r2SCAN meta-GGA predicts that monoclinic Cu3AsS3Se [No. 8] has a volume of the unit cell (16 atoms) of 302.1 Å³ and a volume per atom of 18.88 Å³.
DFT (PBEsol) predicts that cubic HgAgF3 [No. 221] has a conventional cell volume (Z = 1) of 88.45 Å³.
DFT (PBEsol) gives ZnCr2Se4 [Fd-3m] a unit cell volume (Z = 8) of 1131 Å³.
DFT (PBEsol) predicts that Pb2TiReO6 [Fm-3m] has a unit cell volume (40 atoms) of 492.0 Å³.
DFT (PBEsol) predicts that monoclinic TaFeSr2O6 [No. 14] (remark: not the ground state) has a cell volume (20 atoms) of 247.5 Å³.
DFT (PBEsol) predicts that CuAl2-type CuIn2 [No. 140] has a unit-cell volume of 229.6 Å³ and a number of formula units Z of 4.
HSE06 hybrid DFT predicts that ScPtPd2 [P4/mmm] has a unit cell volume of 62.86 Å³ and a number of atoms in the cell of 4.
PET-OMAD-S (machine-learned potential) predicts that CuGa2SiN4 [P-6m2] has a cell volume V (Z = 1) of 82.49 Å³.
r2SCAN meta-GGA predicts that tetragonal Zn4Ir8NaK3Ge8 [No. 99] has a volume of the conventional unit cell of 475.4 Å³ and a number of formula units Z of 1.
r2SCAN meta-GGA predicts that rhombohedral InCuTe2 [No. 160] has a volume of the conventional unit cell (hexagonal axes, 12 atoms) of 363.4 Å³.
r2SCAN+rVV10 predicts that rhombohedral PuCu2RbBr6 [No. 148] has a cell volume (hexagonal axes, Z = 3) of 1053 Å³.
PET-OMat-S (machine-learned potential) predicts that tetragonal CoTa4Nb5 [No. 123] has a unit cell volume of 175.4 Å³ and a number of formula units Z of 1.
PET-OMat-S (machine-learned potential) predicts that monoclinic Cd4PbS3Se2 [No. 12] has a unit-cell volume of 464.9 Å³, a number of atoms in the cell of 20 and a volume per atom of 23.25 Å³.
PET-OMat-S (machine-learned potential) gives tetragonal Ga3InP4 [No. 115] a volume of the unit cell of 177.5 Å³ and a number of formula units Z of 1.
r2SCAN meta-GGA predicts that hexagonal Ag2Mg3La [No. 191] has a volume of the conventional unit cell (Z = 3) of 418.9 Å³ and a volume per atom of 23.27 Å³.
DFT (PBEsol) predicts that rhombohedral SnMgF6 [No. 148] has a unit cell volume (hexagonal axes, 24 atoms) of 336.8 Å³.